DFT results

DFT-LDA gives C substituting for N (C(N)) in Ca2N (space group R-3m) (1 in 16) a density of electronic states g(E) within roughly 0.4 eV on either side of the Fermi level of 0.342 states/eV per atom.
r²SCAN predicts that ordered CoZnSn0.5Ge0.5 (space group Amm2) (1 + 1 superlattice) has a density of electronic states g(E) within roughly 0.4 eV on either side of the Fermi level of 0.572 states/eV per atom.
r²SCAN predicts that a neutral Ni interstitial (Ni(i)) in Y3PdNiCuAl3 (space group P3) (27-atom cell) has a density of electronic states g(E) within roughly 0.4 eV on either side of the Fermi level of 0.604 states/eV per atom.
GGA-PBEsol predicts that a neutral Sc vacancy in Sc3Ru2In3 (space group P31m) (24-atom cell) has a density of electronic states g(E) within roughly 0.4 eV on either side of the Fermi level of 0.732 states/eV per atom.